Calculated properties

Task: estimate the r2SCAN+rVV10 with HSE06 band edges result for Cl on S's site in KNdS2 in R-3m (in the growth that favours it most).
Answer: formation energy with the Fermi level at midgap -0.42 eV